Calculated properties

C3 Cr1 W1 Y2 (space group Cm) | DFT-r2SCAN | logarithmic volume derivative of the magnetic moment 8.99 | K 149 GPa
Ba5 Ga1 Pd2 (space group I4/mcm) | DFT-r2SCAN | logarithmic volume derivative of the magnetic moment 0.44 | K 23.0 GPa
Pd2MnSn (space group Fm-3m) | DFT-r2SCAN | logarithmic volume derivative of the magnetic moment 0.28 | K 141 GPa
Pd1 Si2 Y2 (space group C2/m) | DFT-r2SCAN | logarithmic volume derivative of the magnetic moment -0.05 | K 105 GPa
Zr9Co7In14 (space group Fm-3m) | DFT-r2SCAN | logarithmic volume derivative of the magnetic moment 5.55 | K 106 GPa
Ca1 Nb3 O8 (space group Cm) | DFT-r2SCAN | logarithmic volume derivative of the magnetic moment 0.75 | K 132 GPa
Co1 Ir1 Pt1 Rh1 (space group P4mm) | DFT-r2SCAN | logarithmic volume derivative of the magnetic moment 1.30 | K 269 GPa
Ca1 F6 Ga1 (space group Fm-3m) | DFT-r2SCAN | logarithmic volume derivative of the magnetic moment 0.01 | K 60.1 GPa
Au3 V1 (space group P4/nmm) | DFT-r2SCAN | logarithmic volume derivative of the magnetic moment 1.62 | K 131 GPa
As1 C1 Sc3 (space group Cmcm) | DFT-r2SCAN | logarithmic volume derivative of the magnetic moment 0.33 | K 106 GPa
Co1 Pt3 (space group P4/mmm) | DFT-r2SCAN | logarithmic volume derivative of the magnetic moment 0.28 | K 250 GPa
Co1 In4 Sr1 (space group Pmma) | DFT-r2SCAN | logarithmic volume derivative of the magnetic moment 5.83 | K 50.9 GPa
Al10 Gd1 Ru2 (space group Cmcm) | DFT-r2SCAN | logarithmic volume derivative of the magnetic moment 0.11 | K 122 GPa
Fe1 Nb4 Ni1 (space group P4/mcc) | DFT-r2SCAN | logarithmic volume derivative of the magnetic moment 3.29 | K 188 GPa
V2CrFe (space group P4/mmm) | DFT-r2SCAN | logarithmic volume derivative of the magnetic moment 2.97 | K 122 GPa
Co1 Ga2 Ir2 Mn1 Ti2 (space group P-4m2) | DFT-r2SCAN | logarithmic volume derivative of the magnetic moment 0.85 | K 183 GPa
Al2 Ce1 Pt1 (space group Cmcm) | DFT-r2SCAN | logarithmic volume derivative of the magnetic moment 0.99 | K 78.9 GPa
Co16 Ge7 Ta6 (space group Fm-3m) | DFT-r2SCAN | logarithmic volume derivative of the magnetic moment 2.33 | K 219 GPa
Ca2 Ga1 N1 Sr1 (space group P4/mmm) | r2SCAN+rVV10 | logarithmic volume derivative of the magnetic moment -0.20 | K 50.3 GPa
HfNb2Fe9 (space group R-3m) | DFT-r2SCAN | logarithmic volume derivative of the magnetic moment 1.13 | K 168 GPa
Ba6 Pt1 Rh1 (space group R-3) | DFT-r2SCAN | logarithmic volume derivative of the magnetic moment -2.22 | K 13.7 GPa
NbCo4Au (space group F-43m) | DFT-r2SCAN | logarithmic volume derivative of the magnetic moment 1.05 | K 200 GPa
Ag1 Al2 Y6 (space group Immm) | DFT-r2SCAN | logarithmic volume derivative of the magnetic moment 0.41 | K 52.0 GPa
NiPt (space group I4/mmm) | DFT-r2SCAN | logarithmic volume derivative of the magnetic moment 0.69 | K 237 GPa